Computed values

S$_4$I$_2$O$_{15}$ in P1 by r2SCAN+rVV10 -> n(S 3p) per atom summed over filled states 1.3, band center ε_3p − E$_{VBM}$ of occupied S states -6.38 eV, n(I 5p) per atom summed over filled states 3.3, band center ε_5p − E$_{VBM}$ of occupied I states -3.09 eV, n(O 2p) per atom summed over filled states 4.7, band center ε_2p − E$_{VBM}$ of occupied O states -3.26 eV
Ir$_2$Cd$_3$ in P-3m1 by PET-OMat-S (machine-learned potential) -> lowest zone-center optical phonon frequency (negative if imaginary) 61.89 cm^-1
Sr2AsBr in R-3m, no. 166, at the lattice parameters of Sr2AsCl by DFT-LDA -> m$_h$* (harmonic average over directions) 0.511 m_0
K2Y2US6 in C2/m by r2SCAN+rVV10 -> calculated E$_g$^dir 0.97 eV, calculated band gap including spin-orbit coupling 0.84 eV
Na2IrO3 in C2/m by r2SCAN0 -> magnetic moment per atom 0.17 μB/atom
PdNi3Au3In3 in P3m1 by optB88-vdW -> DOS within ~0.4 eV of E$_F$ 0.545 states/eV per atom
La$_2$CrO$_2$Se$_2$ in P-1 by r2SCAN meta-GGA -> E$_{form}$ -2.64 eV atom⁻¹
Ag2Au7 in P-31m by r2SCAN meta-GGA -> elastic modulus c$_{11}$ 181 GPa, elastic modulus c$_{12}$ 130 GPa, elastic modulus c$_{13}$ 119 GPa, elastic modulus c$_{33}$ 186 GPa, elastic modulus c$_{44}$ 20.6 GPa, elastic modulus c$_{15}$ 9.5 GPa
CsSn$_2$Cl$_5$ in I4/mcm by r2SCAN+rVV10 -> bulk modulus K 16 GPa
W$_3$Mo$_2$O$_{15}$ in Pnma by r2SCAN+rVV10 -> mass per unit volume 6.28 g/cm3, formation energy with respect to competing phases 4 meV per atom, cohesive energy E$_c$ 6.23 eV atom⁻¹
InGa3AsBi3 in Amm2, +1% biaxial strain in the (001) plane by r2SCAN meta-GGA -> volume 31.4 Å^3/atom
Y$_3$AgAl$_3$Ge$_2$ in P-62m by r2SCAN meta-GGA -> reflectance at 450 nm 56 %, reflectance at 550 nm 51 %, reflectance at 633 nm 54 %, reflectance at 650 nm 55 %
Pb$_3$Cd$_2$S$_3$Te$_2$ in R3m by DFT (PBEsol) -> m$_h$* (harmonic average over directions) 0.480 m_0
Ta3W2Ir in P4/mmm by r2SCAN meta-GGA -> imaginary dielectric function ε$_2$ (interband only) at 3 eV 15, imaginary dielectric function ε$_2$ (interband only) at 5 eV 18
Li$_2$SnP$_2$O$_7$ in P-1 by r2SCAN meta-GGA -> volume 12.6 Å^3/atom
Tl$_3$InSb$_2$Se$_6$ in C2/m by r2SCAN+rVV10 -> volume 27.7 Å^3/atom
Hf4InSn in Cmmm by r2SCAN meta-GGA (remark: elastically unstable) -> mass per unit volume 12.1 g/cm3
Ca$_2$PbS$_3$ in P-3m1 by DFT (PBEsol) -> direction-averaged optical dielectric constant 6.807, isotropic average of the lattice thermal conductivity tensor at 300 K 2.923 W/(m K), phonon thermal conductivity perpendicular to the c-axis at 300 K 3.234 W/(m K), lattice thermal conductivity in the c direction at 300 K 2.302 W/(m K), Tr(κ$_L$)/3 at 300 K with zero isotopic mass variance 2.943 W/(m K), orientationally averaged refractive index in the long-wavelength limit 2.609
Ag$_2$In in Cmcm, -0.75% biaxial strain in the (001) plane by v2-sregTM -> DOS within ~0.2 eV of E$_F$ 0.283 states/eV per atom
Ca3Au7Sn3 in P63/m by r2SCAN meta-GGA -> Ca-site V$_{zz}$ -2.11 ×10²¹ V/m², asymmetry parameter η of the Ca EFG tensor 0.11, Ca NQCC (absolute value) 2.08 MHz, highest NQR transition frequency for Ca 0.446 MHz
SrAg$_2$GaAl in Imm2 by r2SCAN meta-GGA -> bulk modulus K 62 GPa
CuAgSn$_4$ in C2/c, 119Sn Mössbauer spectrum by r2SCAN meta-GGA -> ⟨δ⟩ relative to CaSnO$_3$ or SnO$_2$ 2.63 mm/s
Ba$_2$PtAu$_6$Zn in C2/m by r2SCAN meta-GGA -> ρ × λ (worst axis) 32.8 ×10⁻¹⁶ Ω m²
Pr2Cu2O5 in Pbam by r2SCAN meta-GGA -> mean local plus induced spin moment per Cu atom 0.70 μ_B